Sc₃Hf₂Sb₃ [#193] was studied in r2SCAN+rVV10, where its total magnetic moment per formula unit equals 0.00 μB.

Within r²SCAN, Pt₃AgO [#12] is found to have a total magnetic moment per formula unit of 0.00 μB.

KCuO2 [Cmcm] was studied in r²SCAN, where its total magnetic moment per formula unit equals 0.00 μB.

Within rev-vdW-DF2+U, Cd₂FeClBr₅ [#156] (remark: another spin order may be lower) is found to have a total magnetic moment per formula unit of 4.00 μB.

Within HSE, Li2Be2O3 [I213] is found to have a total magnetic moment per formula unit of 0.00 μB.

ScAlF₆ [#148] was studied in r²SCAN, where its total magnetic moment per formula unit equals 0.00 μB.

PtPdNi2 [Pmmm] was studied in r²SCAN, where its total magnetic moment per formula unit equals 2.55 μB.

NaLa6FeI12 [R-3] was studied in r2SCAN+rVV10, where its total magnetic moment per formula unit equals 0.00 μB.

Zr₂₄GeO₄₇ [#1] was studied in r²SCAN, where its total magnetic moment per formula unit equals 0.00 μB.

Within r2SCAN+D4, stibioclaudetite (SbAsO₃) is found to have a total magnetic moment per formula unit of 0.00 μB.

Within r2SCAN+rVV10, ZnAl₂GeN₄ [#121] is found to have a total magnetic moment per formula unit of 0.00 μB.

Within r2SCAN+rVV10, CsMnCu₃As₂ [#164] is found to have a total magnetic moment per formula unit of 0.00 μB.

Within r²SCAN, TiNb₂Fe₄Sn [#123] is found to have a total magnetic moment per formula unit of 0.00 μB.

MoFe4 [I4/mmm] was studied in GGA-PBEsol, where its total magnetic moment per formula unit equals 8.44 μB.

Within LDA, Co3Si [Pmmn] is found to have a total magnetic moment per formula unit of 2.73 μB.

AgTaWO₆ [#46] was studied in r²SCAN, where its total magnetic moment per formula unit equals 0.00 μB.

Li₂Ga₂Al [#166] was studied in r²SCAN, where its total magnetic moment per formula unit equals 0.00 μB.

ScPt₅Te₂ [#139] was studied in r²SCAN, where its total magnetic moment per formula unit equals 0.00 μB.

Na₃Ni₁₀O₂₀ [#2] was studied in r2SCAN+rVV10 (remark: the magnetic order is undecided), where its total magnetic moment per formula unit equals 1.00 μB.

Within r2SCAN+rVV10, RbErO₂ [#166] (remark: 4f moments left out) is found to have a total magnetic moment per formula unit of 0.00 μB.

Within HSE, RuTaO₄ [#13] (remark: another spin order may be lower) is found to have a total magnetic moment per formula unit of 1.00 μB.

Within r2SCAN+rVV10, CsYMgTe₂S [#63] is found to have a total magnetic moment per formula unit of 0.00 μB.

MoO₃ [#161] was studied in r2SCAN+U, where its total magnetic moment per formula unit equals 0.00 μB.

MnCrVO6 [P-1] was studied in r2SCAN+U, where its total magnetic moment per formula unit equals 0.00 μB.